DFT results

When Cs<sub>2</sub>KMg<sub>2</sub>F<sub>7</sub> in I4/mmm is calculated with r²SCAN, the volume per atom is 15.9 A^3/atom.
When RbCu2TaSe4 in Ama2 is calculated with r²SCAN+rVV10, the elastic tensor component C<sub>44</sub> is 14.8 GPa, the elastic tensor component C<sub>55</sub> is 12.1 GPa and the elastic tensor component C<sub>66</sub> is 4.2 GPa.
We ran r²SCAN on La2Zn2Cl in R-3m and found that its volumetric mass density is 6.01 g cm⁻³, its decomposition energy (negative if stable) is -9 meV atom⁻¹, its cohesive energy per atom is 3.45 eV per atom and its density of states at the Fermi level is 0.72 per eV per atom.
When Ba<sub>2</sub>YGaTe<sub>5</sub> in Cmc2<sub>1</sub> is calculated with r²SCAN and r²SCAN+rVV10, the static dielectric constant is 14.0.
When Fe2Ga2Te5 in Cmcm is calculated with r²SCAN+rVV10, the largest local moment is 3.16 μ_B, the μ_0M_s is 0.00 T and the magnitude of the spin polarization at the Fermi level is 0.00 %.
When FeNiPt in Cc is calculated with r²SCAN, the Fermi-level DOS projected onto Fe 3d orbitals (per eV per Fe atom) is 0.59, the Fermi-level DOS projected onto Ni 3d orbitals (per eV per Ni atom) is 0.77 and the Fermi-level DOS projected onto Pt 5d orbitals (per eV per Pt atom) is 0.32.
We ran r²SCAN on HfSn<sub>2</sub>SiO<sub>8</sub> in Cmm2 and found that its m<sub>h</sub>* (harmonic average over directions) is 1.685 m0, its G<sub>VRH</sub> is 120.9 GPa, its Hill-averaged Young's modulus is 309.8 GPa, its Poisson's ratio (Hill) is 0.281 and its v<sub>L</sub> (polycrystal) is 7.441 km s⁻¹.
We ran r²SCAN on Gd<sub>3</sub>CuSnS<sub>7</sub> in P6<sub>3</sub> (at 300 K) and found that its phonon thermal conductivity in the a direction inside one 100 nm grain is 0.80 W/m·K, its lattice contribution to the thermal conductivity along b within one grain of size 100 nm is 0.80 W/m·K and its lattice thermal conductivity κ<sub>L</sub> of an individual 100 nm crystallite along the c axis is 1.0 W/m·K.
When Cr<sub>3</sub>Ni<sub>12</sub>Cu in P4/mmm is calculated with r²SCAN, the μ_Cu is -0.03 μ_B.
We ran r²SCAN on Hf<sub>2</sub>RuPt<sub>5</sub> in Pbam and found that its Hf 5d electron count per atom (filled states) is 2.9, its Hf 5d-band center vs. E<sub>F</sub> (occupied states) is -3.62 eV, its Ru 4d electron count per atom (filled states) is 7.4, its Ru 4d-band center vs. E<sub>F</sub> (occupied states) is -2.20 eV, its Pt 5d electron count per atom (filled states) is 8.9 and its Pt 5d-band center vs. E<sub>F</sub> (occupied states) is -3.82 eV.
We ran r²SCAN + SOC on hole transport in Ag<sub>6</sub>SeSF<sub>2</sub> in P1 (remark: The undoped crystal's own electrons and holes change the coefficient by 10 μV/K or more up to 10¹⁸ per cm³ at 600 K and up to 10¹⁹ at 900 K, and the second set's often at heavier doping and lower temperature too. Those values, of which some even have their sign reversed, hang on the gap, and on giving electrons and holes the same relaxation time. r2SCAN usually makes a gap too narrow. HSE06 gives these bands a gap of 1.28 eV) and found that its largest ratio of power factor to scattering time at 300 K is 11 ×10¹⁰ W/(m K² s), its largest ratio of power factor to scattering time at 600 K is 21 ×10¹⁰ W/(m K² s) and its largest ratio of power factor to scattering time at 900 K is 28 ×10¹⁰ W/(m K² s).
We ran r²SCAN on Sc<sub>2</sub>MgCSb in P4/mmm and found that its wavelength at the reflectance minimum is 560 nm and its dip reflectance is 37 %.
We ran r²SCAN on MnFe<sub>3</sub>Co<sub>4</sub> in Im-3m and found that its CIE 1976 lightness is 78, its redness (a*) is 3, its CIELAB b* is 0.00 and its CIELAB chroma C* is 3.
When MgCuSn in P-62m is calculated with r²SCAN, the spectral reflectance R(λ) at 450 nm is 69 %, the spectral reflectance R(λ) at 550 nm is 70 %, the spectral reflectance R(λ) at 633 nm is 67 % and the spectral reflectance R(λ) at 650 nm is 67 %.
We ran GGA-PBEsol on TiAu4 in I4/m (+2.4% biaxial strain in the (110) plane) and found that its minimum optical phonon frequency ω<sub>min</sub> at the Γ point (imaginary modes negative) is 70.14 1/cm.
We ran GGA-PBEsol on ScBiO<sub>4</sub> in Cmmm and found that its volume per atom is 12.9 A^3/atom.